DFT results

At the r2SCAN with HSE06 band edges level, TaSi<sub>2</sub> in contact with 3C-SiC(001) (remark: this method failed its lab check) shows an electron barrier of 0.26 eV and a hole barrier of 1.96 eV. In experiments on TaSi2 on SiC (6H), the Schottky barrier for electrons is 1.8 eV ((000-1) face, n-type, C-face, as-deposited contact).
According to DFT (r2SCAN), Bi replacing Si in a-SiN<sub>1.333</sub> (average over sites) (remark: the same calculation in HSE06 failed its lab check in oxides; a learned potential made the glass) has a transition level above valence band (+1/0) of 0.13 eV, a transition level above valence band (0/-1) of 0.69 eV, a transition level above valence band (-1/-2) of 2.77 eV and a transition level above valence band (+1/-1) of 0.41 eV.
At the DFT (r2SCAN) level, Rb<sub>2</sub>Co<sub>2</sub>PtS<sub>4</sub> (space group Fmmm) shows an electron effective mass of 1.60 electron masses.
According to r2SCAN+U, MgMo2O5 (space group Cmcm) has a hole mass (along c) of 2.1 m_e, a hole mass (along a) of 14 m_e and a hole mass (along b) of 14 m_e.
At the DFT (r2SCAN) level, HfRu6P4 (space group P-6m2) shows a mean Bader basin volume (Hf) of 13.1 Å³, a mean Bader basin volume (Ru) of 14.2 Å³ and a mean Bader basin volume (P) of 12.9 Å³.
According to r2SCAN+rVV10 with HSE06 band edges, the Tl(10-10)/Bi<sub>2</sub>O<sub>2</sub>Se(112) contact (remark: this method failed a lab check: a barrier's change between two metals on one substrate) has an electron barrier of -0.435 eV and a hole barrier of 1.38 eV.
At the DFT (r2SCAN) level, Zn<sub>2</sub>MnN<sub>3</sub> (space group Cmc2<sub>1</sub>) shows a quadrupole coupling size (Mn) of 20.9 MHz and a highest NQR line (Mn) of 6.22 MHz.
At the hybrid DFT (HSE06) level, MgZrAuAg (space group F-43m) shows an elastic constant C44 of 59.86 GPa, a Poisson's ratio (Hill average) of 0.337, a longitudinal speed of sound in a polycrystal of 4.213 km/s, a transverse speed of sound in a polycrystal of 2.089 km/s and an elastic Debye temperature of 262.5 K.
According to r2SCAN+rVV10, Rb<sub>2</sub>GeAs<sub>2</sub>Se<sub>6</sub> (space group P-3) has a nearest neighbours (As–Se) of 2.40 Å, a nearest neighbours (Ge–Se) of 2.57 Å and a nearest neighbours (Rb–Se) of 3.44 Å.
According to hybrid DFT (HSE06), Ba2AgCuAs2 (space group P-6m2) has a volume of 27 Å³ per atom.
According to DFT (r2SCAN), LiHfPd<sub>6</sub> (space group P4/mmm) has a volume of 15 Å³ per atom.
According to DFT (PBEsol), BaNi<sub>2</sub>P<sub>2</sub> (space group I4/mmm) (ε<sub>biax</sub> = +1.2% in the (001) plane) has a lowest optical phonon at the zone centre (negative if imaginary) of 93.28 cm⁻¹.
According to DFT-LDA, PtPaSe (space group P4/nmm) has a bulk modulus of 143 GPa.
According to r2SCAN+U, elpasolite Cs<sub>2</sub>LiUCl<sub>6</sub> has a nearest neighbours (Li–Cl) of 2.60 Å, a nearest neighbours (U–Cl) of 2.75 Å and a nearest neighbours (Cs–Cl) of 3.78 Å.
According to r2SCAN+rVV10, amorphous Ga23La22Te55 oxide (remark: a learned potential made the glass) has a density of 5.53 g/cm³.
At the r2SCAN with spin–orbit coupling level, AgInTeS (space group Cc) shows a valence split off energy of 0.29 eV, a valence spin splitting of 15 meV, a valence spin splitting coefficient α of 0.75 eV Å, a conduction spin splitting of 14 meV and a conduction spin splitting coefficient α of 0.85 eV Å.
At the DFT (PBEsol) level, HfV<sub>5</sub> (space group P-3m1) (at the lattice parameters of NbV<sub>5</sub>) shows a resistivity times mean free path, ρλ (along c) of 6.002 10⁻¹⁶ Ω m².
According to r2SCAN with HSE06 band edges, a missing La atom in SrLaMgTaO<sub>6</sub> (space group Pc) has a transition level above valence band (+3/+2) of 0.25 eV, a transition level below conduction band (+3/+2) of 5.55 eV, a transition level above valence band (+2/+1) of 0.91 eV, a transition level below conduction band (+2/+1) of 4.89 eV, a transition level above valence band (-2/-3) of 1.55 eV and a transition level below conduction band (-2/-3) of 4.25 eV.
According to DFT (r2SCAN), Y3RhGe3 (space group C2/m) has a nearest neighbours (Rh–Ge) of 2.47 Å, a nearest neighbours (Ge–Ge) of 2.70 Å and a nearest neighbours (Y–Ge) of 2.90 Å.
According to r2SCAN and PBEsol+U, NiGaCr<sub>4</sub>S<sub>8</sub> (space group F-43m) has a static dielectric constant of 13.
According to r2SCAN+U, Na4CoAuO5 (space group Cmcm) has an elastic constant (C11) of 122 GPa, an elastic constant (C12) of 44.8 GPa, an elastic constant (C13) of 30.9 GPa, an elastic constant (C22) of 112 GPa, an elastic constant (C23) of 59.0 GPa and an elastic constant (C33) of 127 GPa.
According to DFT (PBEsol), ordered GaAlSTe<sub>1.5</sub>Se<sub>0.5</sub> (space group P1) has a hole mass (harmonic mean over directions) of 0.448 m_e, a shear modulus (Hill average) of 17.99 GPa, a Young's modulus (Hill average) of 44.06 GPa, a highest zone-centre vibration of the computed cell of 457.5 cm⁻¹, an energy of mixing from GaAlSSe2 and GaAlSTe2 in the Cc structure of 9.237 meV/atom and a Poisson's ratio (Hill average) of 0.224.
According to r2SCAN+rVV10, TaSiSe (space group P4/nmm) has a mean interband ε2 from 800 to 2500 nm of 12.
According to DFT (r2SCAN), a neutral Cu vacancy in FeCuSb (space group P4/nmm) (Cu-rich) has a unrelaxed formation energy of 0.35 eV and a change of net moment of 0.0 μB.